Computed values

[r2SCAN+rVV10] Fr2EuAgBr6 (Fm-3m): imaginary part of the interband dielectric function at 0.5 eV = 4.9, imaginary part of the interband dielectric function at 0.75 eV = 4.6, imaginary part of the interband dielectric function at 1 eV = 0.89, imaginary part of the interband dielectric function at 1.25 eV = 0.45, imaginary part of the interband dielectric function at 1.5 eV = 0.31, imaginary part of the interband dielectric function at 2 eV = 0.30
[DFT-r2SCAN] orthorhombic Bi3Ba4O11 (#38): imaginary part of the interband dielectric function at 3 eV = 1.4, imaginary part of the interband dielectric function at 5 eV = 1.0
[DFT-r2SCAN] monoclinic BiMg3N (#12): imaginary part of the interband dielectric function at 3 eV = 9.1, imaginary part of the interband dielectric function at 5 eV = 6.5
[DFT-r2SCAN] orthorhombic Ga2InNi (#63): imaginary part of the interband dielectric function at 3 eV = 20, imaginary part of the interband dielectric function at 5 eV = 6.1
[DFT-r2SCAN] V3C2 (R-3c): imaginary part of the interband dielectric function at 3 eV = 11, imaginary part of the interband dielectric function at 5 eV = 12
[DFT-r2SCAN] orthorhombic Al9Ru2Y3 (#71): imaginary part of the interband dielectric function at 0.5 eV = 53, imaginary part of the interband dielectric function at 0.75 eV = 34, imaginary part of the interband dielectric function at 1 eV = 37, imaginary part of the interband dielectric function at 1.25 eV = 29, imaginary part of the interband dielectric function at 1.5 eV = 28, imaginary part of the interband dielectric function at 2 eV = 21
[DFT-r2SCAN] tetragonal Zn5Pd2 (#127): imaginary part of the interband dielectric function at 3 eV = 10, imaginary part of the interband dielectric function at 5 eV = 6.4
[DFT-r2SCAN] tetragonal Cu2Pd5Sr2Sb (#127): imaginary part of the interband dielectric function at 3 eV = 13, imaginary part of the interband dielectric function at 5 eV = 6.1
[r2SCAN+rVV10] tetragonal Ga2AgTe4 (#111): imaginary part of the interband dielectric function at 0.5 eV = 5.5, imaginary part of the interband dielectric function at 0.75 eV = 2.8, imaginary part of the interband dielectric function at 1 eV = 1.9, imaginary part of the interband dielectric function at 1.25 eV = 2.6, imaginary part of the interband dielectric function at 1.5 eV = 2.4, imaginary part of the interband dielectric function at 2 eV = 2.6
[DFT-r2SCAN] hexagonal AlTa4C2S (#187): imaginary part of the interband dielectric function at 3 eV = 15, imaginary part of the interband dielectric function at 5 eV = 10
[DFT-r2SCAN] ScZr9Al2 (P4/mmm): imaginary part of the interband dielectric function at 0.5 eV = 88, imaginary part of the interband dielectric function at 0.75 eV = 71, imaginary part of the interband dielectric function at 1 eV = 52, imaginary part of the interband dielectric function at 1.25 eV = 43, imaginary part of the interband dielectric function at 1.5 eV = 33, imaginary part of the interband dielectric function at 2 eV = 22
[DFT-r2SCAN] rhombohedral Rh4Sc3Sb (#166): imaginary part of the interband dielectric function at 0.5 eV = 49, imaginary part of the interband dielectric function at 0.75 eV = 29, imaginary part of the interband dielectric function at 1 eV = 35, imaginary part of the interband dielectric function at 1.25 eV = 28, imaginary part of the interband dielectric function at 1.5 eV = 17, imaginary part of the interband dielectric function at 2 eV = 14
[DFT-r2SCAN] orthorhombic Ga4Zn3Ag4 (#47): imaginary part of the interband dielectric function at 3 eV = 8.7, imaginary part of the interband dielectric function at 5 eV = 3.2
[DFT-r2SCAN] Ti4AuZnN2 (P-6m2): imaginary part of the interband dielectric function at 0.5 eV = 60, imaginary part of the interband dielectric function at 0.75 eV = 57, imaginary part of the interband dielectric function at 1 eV = 49, imaginary part of the interband dielectric function at 1.25 eV = 37, imaginary part of the interband dielectric function at 1.5 eV = 25, imaginary part of the interband dielectric function at 2 eV = 18
[DFT-r2SCAN] cubic ZnPt2Hf (#225): imaginary part of the interband dielectric function at 0.5 eV = 98, imaginary part of the interband dielectric function at 0.75 eV = 70, imaginary part of the interband dielectric function at 1 eV = 38, imaginary part of the interband dielectric function at 1.25 eV = 13, imaginary part of the interband dielectric function at 1.5 eV = 6.9, imaginary part of the interband dielectric function at 2 eV = 3.5
[DFT-r2SCAN] Ra2CaOsO6 (Fm-3m): imaginary part of the interband dielectric function at 3 eV = 3.7, imaginary part of the interband dielectric function at 5 eV = 0.69
[DFT-r2SCAN] orthorhombic Ir4WV3 (#65): imaginary part of the interband dielectric function at 3 eV = 29, imaginary part of the interband dielectric function at 5 eV = 12
[DFT-r2SCAN] monoclinic Ga2AuCa2 (#12): imaginary part of the interband dielectric function at 3 eV = 6.7, imaginary part of the interband dielectric function at 5 eV = 5.8
[DFT-r2SCAN] orthorhombic Sn2Ir2RhMgY3 (#38): imaginary part of the interband dielectric function at 0.5 eV = 77, imaginary part of the interband dielectric function at 0.75 eV = 54, imaginary part of the interband dielectric function at 1 eV = 33, imaginary part of the interband dielectric function at 1.25 eV = 24, imaginary part of the interband dielectric function at 1.5 eV = 23, imaginary part of the interband dielectric function at 2 eV = 15
[r2SCAN+rVV10] monoclinic SnPtTe4 (#10): imaginary part of the interband dielectric function at 0.5 eV = 12, imaginary part of the interband dielectric function at 0.75 eV = 22, imaginary part of the interband dielectric function at 1 eV = 39, imaginary part of the interband dielectric function at 1.25 eV = 31, imaginary part of the interband dielectric function at 1.5 eV = 34, imaginary part of the interband dielectric function at 2 eV = 30
[r2SCAN+rVV10] Ba2YPd3Sb4 (P-4m2): imaginary part of the interband dielectric function at 0.5 eV = 45, imaginary part of the interband dielectric function at 0.75 eV = 17, imaginary part of the interband dielectric function at 1 eV = 11, imaginary part of the interband dielectric function at 1.25 eV = 9.2, imaginary part of the interband dielectric function at 1.5 eV = 8.3, imaginary part of the interband dielectric function at 2 eV = 9.0
[DFT-r2SCAN] MnP-type RhAs: imaginary part of the interband dielectric function at 0.5 eV = 43, imaginary part of the interband dielectric function at 0.75 eV = 36, imaginary part of the interband dielectric function at 1 eV = 25, imaginary part of the interband dielectric function at 1.25 eV = 18, imaginary part of the interband dielectric function at 1.5 eV = 18, imaginary part of the interband dielectric function at 2 eV = 23
[DFT-r2SCAN] hexagonal Ga3PtY3Si2 (#189): imaginary part of the interband dielectric function at 0.5 eV = 29, imaginary part of the interband dielectric function at 0.75 eV = 15, imaginary part of the interband dielectric function at 1 eV = 12, imaginary part of the interband dielectric function at 1.25 eV = 21, imaginary part of the interband dielectric function at 1.5 eV = 20, imaginary part of the interband dielectric function at 2 eV = 23
[DFT-r2SCAN] tetragonal Ni9FeTa2 (#123): imaginary part of the interband dielectric function at 3 eV = 24, imaginary part of the interband dielectric function at 5 eV = 7.7